Crystal & Symmetry & System & Theory & Remark & Result \\
\hline
Li$_2$Ca$_3$Ge$_2$Te$_4$Se$_2$ & R$\bar{3}$m & - & r2SCAN+rVV10 & without LO-TO splitting & highest optical phonon frequency at Γ 338 cm⁻¹ \\
CoKCsCl4 & P21/m, No. 11 & - & r2SCAN+U+rVV10 & - & m$_h$* (∥ b) 6.6 m_e; hole effective mass at 5° from the a axis 16 m_e; effective mass of holes at 5° to the ab-plane normal 38 m_e \\
Mg2Zn2S3Se & Pm & -1.6% uniaxial strain along [010] & DFT (PBEsol) & - & elastic strain energy 1.183 meV/atom; σ (uniaxial, tension positive) -1.101 GPa \\
tetragonal LaVO4 & I41/amd & N on O's site & r2SCAN with HSE06 band edges & - & photoluminescence linewidth at room temperature for recombination of a valence-band hole with the defect in charge state -1 0.64 eV \\
C$_{10}$H$_{24}$N$_2$NiO$_6$ & C2 & - & r2SCAN+rVV10 & - & Ni local moment 1.66 μB \\
Cu$_2$InGaTe$_2$Se$_2$ & C2 & (20$\bar{1}$) surface plane, Te termination above CuGa, from the bulk band edges & r2SCAN+rVV10 & - & surface ionisation energy 4.89 eV \\
BaLaO & P4/nmm & S incorporated on the O sublattice, 1-in-8 replacement & SevenNet-0 (machine-learned potential) & doubtful: it relaxed to a cell whose proportions differ from the given one's by over 8% & energy of substitution 4.12 eV \\
BaRhBi$_3$ & I4mm & - & r2SCAN+rVV10 & - & N(E$_F$) including spin-orbit coupling 0.66 per eV per atom \\